neodymium (Nd) (P-3m1), ISPIN = 1; r2SCAN; mass density: 6.62 g/cm^3; N(EF): 1.279 per eV per atom; vs experimental value: Nd (α, hexagonal, P63/mmc): density 7.01 g/cm³ (293 K)